First-principles data

Crystal & Symmetry & Theory & Result \\
\hline
tetragonal Pd8AuAl & P4/m & DFT (r2SCAN) & unit-cell volume 150.0 Å³; number of formula units Z 1; volume per atom 15.00 Å³ \\
orthorhombic W3V & Cmcm & DFT (r2SCAN) & unit-cell volume 243.7 Å³; number of formula units Z 4; volume per atom 15.23 Å³ \\
W2Ti2Ge3Si5 & P4mm & r2SCAN+rVV10 & unit-cell volume 170.8 Å³; number of formula units Z 1 \\
Sc2O3 & R-3c & DFT (r2SCAN) & unit-cell volume (hexagonal axes) 353.5 Å³; number of formula units Z 6; volume per atom 11.78 Å³ \\